First-principles data

PBEsol run on As2Cl9Cs3 (P-3m1) finished: unit-cell volume = 414.7 Å³, number of formula units Z = 1, volume per atom = 29.62 Å³
PBEsol run on NiAs-type IrSn finished: unit-cell volume (Z = 2) = 76.88 Å³, volume per atom = 19.22 Å³